Q: What does r²SCAN+rVV10 give for Sr2PdPtBi4 (Amm2)?
A: The energy above hull is 57 meV/atom, the cohesive energy is 3.71 eV/atom, the states at Fermi level is 0.35 per eV per atom, the unenhanced Sommerfeld coefficient is 6.48 mJ/(mol K²), the density is 9.31 g/cm³ and the formation energy with spin-orbit coupling is -0.585 eV/atom.